DFT results

[r²SCAN] orthorhombic Y3Sc4Pd4 [Immm]: E_hull = 79 meV per atom, cohesive energy = 4.71 eV per atom, electronic density of states at the Fermi level N(EF) = 0.96 per eV per atom, band value of the electronic specific heat coefficient = 24.9 mJ/(mol K²), crystal density = 5.90 g/cm3
[r2SCAN+U] BiNiO(AsO4) [P-1]: heat capacity at constant volume (50 K) = 28.0 J/(mol K), heat capacity at constant volume (100 K) = 68.8 J/(mol K), heat capacity at constant volume (200 K) = 122.4 J/(mol K), heat capacity at constant volume (298 K) = 151.2 J/(mol K), heat capacity at constant volume (600 K) = 183.2 J/(mol K), heat capacity at constant volume (1000 K) = 193.6 J/(mol K)
[r²SCAN] tetragonal PtInTeO6 [P4_2nm]: E_hull = 115 meV per atom, cohesive energy = 4.11 eV per atom, electronic density of states at the Fermi level N(EF) = 0.17 per eV per atom, band value of the electronic specific heat coefficient = 3.51 mJ/(mol K²), crystal density = 8.05 g/cm3, ΔHf (incl. SOC) = -1.067 eV per atom
[r2SCAN+rVV10] orthorhombic LaRhBi3 [Pbcm]: E_hull = 31 meV per atom, cohesive energy = 4.17 eV per atom, electronic density of states at the Fermi level N(EF) = 0.48 per eV per atom, band value of the electronic specific heat coefficient = 5.65 mJ/(mol K²), crystal density = 10.64 g/cm3, ΔHf (incl. SOC) = -0.604 eV per atom
[PBEsol+DMFT] cubic Pd3Sn7 [Im-3m]: electronic specific heat coefficient Cel/T = 11.59 mJ/(mol K²)
[r²SCAN] tetragonal Ir3Si [I4/mcm]: S_vib(50 K) = 11.6 J/(mol K), S_vib(100 K) = 40.8 J/(mol K), S_vib(200 K) = 91.6 J/(mol K), S_vib(298 K) = 127.2 J/(mol K), S_vib(600 K) = 194.0 J/(mol K), S_vib(1000 K) = 244.0 J/(mol K)
[r2SCAN, harmonic] CaHf4N6 [Cmcm]: ratio of upper to lower edge energy of the lowest-energy phonon gap with the r2SCAN meta-GGA (taken as 1 if gapless) = 1.04, phonon zero-point energy computed with the r2SCAN functional = 66.0 meV per atom, vibrational contribution to the entropy at 298 K using the r²SCAN functional = 222 J/(mol K)
[PBEsol+DMFT] cubic Co6BSnPb [F-43m]: electronic specific heat coefficient Cel/T = 40.734 mJ/(mol K²)
[r²SCAN] orthorhombic HfTiZnN [Cmcm]: E_hull = 0.0 meV per atom, cohesive energy = 5.51 eV per atom, electronic density of states at the Fermi level N(EF) = 0.44 per eV per atom, band value of the electronic specific heat coefficient = 4.16 mJ/(mol K²), crystal density = 9.30 g/cm3, ΔHf (incl. SOC) = -1.179 eV per atom
[r²SCAN] Ba2RuO2Se2 [C2/m]: heat capacity at constant volume (50 K) = 54.6 J/(mol K), heat capacity at constant volume (100 K) = 105.0 J/(mol K), heat capacity at constant volume (200 K) = 143.5 J/(mol K), heat capacity at constant volume (298 K) = 157.5 J/(mol K), heat capacity at constant volume (600 K) = 169.4 J/(mol K), heat capacity at constant volume (1000 K) = 172.9 J/(mol K)
[r²SCAN] tetragonal ScSnTaO6 [P4_2nm]: heat capacity at constant volume (50 K) = 20.7 J/(mol K), heat capacity at constant volume (100 K) = 62.1 J/(mol K), heat capacity at constant volume (200 K) = 130.5 J/(mol K), heat capacity at constant volume (298 K) = 168.3 J/(mol K), heat capacity at constant volume (600 K) = 207.0 J/(mol K), heat capacity at constant volume (1000 K) = 217.8 J/(mol K)
[r²SCAN] orthorhombic AgCuSn2S4 [Fmm2]: E_hull = 104 meV per atom, cohesive energy = 3.44 eV per atom, electronic density of states at the Fermi level N(EF) = 0.13 per eV per atom, band value of the electronic specific heat coefficient = 2.56 mJ/(mol K²), crystal density = 4.89 g/cm3, ΔHf (incl. SOC) = -0.302 eV per atom
[r²SCAN] Cu5ZnAl2 [I41/amd]: E_hull = 23 meV per atom, cohesive energy = 3.70 eV per atom, electronic density of states at the Fermi level N(EF) = 0.21 per eV per atom, band value of the electronic specific heat coefficient = 4.00 mJ/(mol K²), crystal density = 7.34 g/cm3
[PBEsol+DMFT] Ta6FeBi2 [P-62m], on the lattice of Ta6FeSb2: electronic specific heat coefficient Cel/T = 13.248 mJ/(mol K²)
[r²SCAN] Pd9InSb2 [P4/mmm]: E_hull = 21 meV per atom, cohesive energy = 4.13 eV per atom, electronic density of states at the Fermi level N(EF) = 0.33 per eV per atom, band value of the electronic specific heat coefficient = 9.4 mJ/(mol K²), crystal density = 11.29 g/cm3, ΔHf (incl. SOC) = -0.425 eV per atom
[r²SCAN] Au2Bi: relative formation volume ΔVf/V_elements = -10.1 %, enthalpy of formation = 5.16 kJ/mol, formation energy relative to competing phases = 5.1 kJ/mol, elastic modulus = 64.0 GPa, bulk modulus of elasticity = 111 GPa, shear modulus = 23 GPa
[PBEsol+DMFT] orthorhombic MoIr2Co [Cmcm], (001) plane strained biaxially by +0.75%: electronic specific heat coefficient Cel/T = 12.172 mJ/(mol K²)
[r²SCAN] α-Zn3(PO4)2: S_vib(50 K) = 23 J/(mol K), S_vib(100 K) = 74 J/(mol K), S_vib(200 K) = 168 J/(mol K), S_vib(298 K) = 246 J/(mol K), S_vib(600 K) = 424 J/(mol K), S_vib(1000 K) = 575 J/(mol K); vs experimental value: Zn3(PO4)2 (phase not stated): standard entropy = 237 J/(mol K) (298 K)
[r²SCAN] La4AgGa2 [R-3m]: E_hull = 73 meV per atom, cohesive energy = 3.89 eV per atom, electronic density of states at the Fermi level N(EF) = 1.00 per eV per atom, band value of the electronic specific heat coefficient = 16.45 mJ/(mol K²), crystal density = 6.37 g/cm3
[r²SCAN] hexagonal SmNiIn [P-62m]: E_hull = 3 meV per atom, electronic density of states at the Fermi level N(EF) = 0.94 per eV per atom, band value of the electronic specific heat coefficient = 6.69 mJ/(mol K²), crystal density = 8.64 g/cm3
[r²SCAN] Sc2Ni2Sn [Cmmm]: E_hull = 20 meV per atom, cohesive energy = 4.71 eV per atom, electronic density of states at the Fermi level N(EF) = 0.60 per eV per atom, band value of the electronic specific heat coefficient = 7.05 mJ/(mol K²), crystal density = 6.25 g/cm3, ΔHf (incl. SOC) = -0.588 eV per atom
[r²SCAN] BaSr4Ca3 [P4/nmm]: E_hull = 22 meV per atom, cohesive energy = 1.92 eV per atom, electronic density of states at the Fermi level N(EF) = 0.56 per eV per atom, band value of the electronic specific heat coefficient = 10.48 mJ/(mol K²), crystal density = 2.42 g/cm3
[r²SCAN] hexagonal Zr3RuIr2Ga3 [P-62m]: E_hull = 0.0 meV per atom, cohesive energy = 5.99 eV per atom, electronic density of states at the Fermi level N(EF) = 0.54 per eV per atom, band value of the electronic specific heat coefficient = 11.34 mJ/(mol K²), crystal density = 10.57 g/cm3, ΔHf (incl. SOC) = -0.862 eV per atom
[r2SCAN+rVV10] GaAl2Te3 [C2/m]: heat capacity at constant volume (50 K) = 56.4 J/(mol K), heat capacity at constant volume (100 K) = 95.4 J/(mol K), heat capacity at constant volume (200 K) = 128.4 J/(mol K), heat capacity at constant volume (298 K) = 139.2 J/(mol K), heat capacity at constant volume (600 K) = 147.0 J/(mol K), heat capacity at constant volume (1000 K) = 148.8 J/(mol K)
[r²SCAN] hexagonal Sr2Ca7 [P-62m]: E_hull = 47 meV per atom, cohesive energy = 1.98 eV per atom, electronic density of states at the Fermi level N(EF) = 1.18 per eV per atom, band value of the electronic specific heat coefficient = 25.02 mJ/(mol K²), crystal density = 1.83 g/cm3
[r²SCAN] La5Cu2Ge [I4/mcm]: E_hull = 45 meV per atom, cohesive energy = 4.24 eV per atom, electronic density of states at the Fermi level N(EF) = 0.99 per eV per atom, band value of the electronic specific heat coefficient = 18.56 mJ/(mol K²), crystal density = 6.70 g/cm3
[PBEsol+DMFT] monoclinic Hf3ZrV4C6N2 [Pm]: electronic specific heat coefficient Cel/T = 14.69 mJ/(mol K²)
[r2SCAN+rVV10] monoclinic La6Bi3SbSe2 [C2/m]: E_hull = 12 meV per atom, cohesive energy = 5.09 eV per atom, electronic density of states at the Fermi level N(EF) = 0.38 per eV per atom, band value of the electronic specific heat coefficient = 10.8 mJ/(mol K²), crystal density = 7.23 g/cm3, ΔHf (incl. SOC) = -1.649 eV per atom
[r²SCAN] tetragonal Hf10VSnSb4 [I422]: E_hull = 3 meV per atom, cohesive energy = 5.59 eV per atom, electronic density of states at the Fermi level N(EF) = 0.64 per eV per atom, band value of the electronic specific heat coefficient = 24.3 mJ/(mol K²), crystal density = 11.94 g/cm3, ΔHf (incl. SOC) = -0.480 eV per atom
[r²SCAN] Y5Au4Zn [P4/mmm]: E_hull = 30 meV per atom, cohesive energy = 4.39 eV per atom, electronic density of states at the Fermi level N(EF) = 0.54 per eV per atom, band value of the electronic specific heat coefficient = 12.8 mJ/(mol K²), crystal density = 9.39 g/cm3, ΔHf (incl. SOC) = -0.836 eV per atom
[r2SCAN+rVV10] monoclinic SrCaSb2As2 [Pm]: E_hull = 31 meV per atom, cohesive energy = 3.49 eV per atom, electronic density of states at the Fermi level N(EF) = 0.27 per eV per atom, band value of the electronic specific heat coefficient = 3.78 mJ/(mol K²), crystal density = 5.31 g/cm3, ΔHf (incl. SOC) = -0.844 eV per atom
[PBEsol+DMFT] rhombohedral W2CoNiSi2 [R-3m]: electronic specific heat coefficient Cel/T = 11.640 mJ/(mol K²)